r²SCAN+rVV10 gives AuSO$_4$ (gold(II) sulfate) (P$\bar{1}$, triclinic) (calculated at 300 K) a constant-volume heat capacity of 1.95 MJ/(m³ K).
r²SCAN+U gives quadruple perovskite DyCu3Fe4O12 (at 600 K) a constant-volume heat capacity of 3.86 MJ/(m³ K) and a force from third-order IFCs as % of that from second-order IFCs at classical thermal displacements of 20.
r2SCAN predicts that monoclinic LuP3O9 (lutetium metaphosphate) (Cc, #9) (at 300 K) has a constant-volume heat capacity of 1.84 MJ/(m³ K).
r2SCAN predicts that CoN$_3$Sr (C2/m, monoclinic) (calculated at 300 K) has a constant-volume heat capacity of 1.89 MJ/(m³ K).
r2SCAN predicts that B$_{36}$CMg$_3$Si$_9$ (R3m, rhombohedral) (calculated at 300 K) has a constant-volume heat capacity of 2.24 MJ/(m³ K).